Calculated properties

Ag(BF4)2 [C2/m, no. 12] | r2SCAN+rVV10 | spin splitting between the valence band edges 0.21 eV | onset of opposite-spin states above the bottom of the conduction band 5.60 eV
K2CoP4O12 [Cc, no. 9] | r2SCAN+U | spin splitting between the valence band edges 0.57 eV | onset of opposite-spin states above the bottom of the conduction band 1.11 eV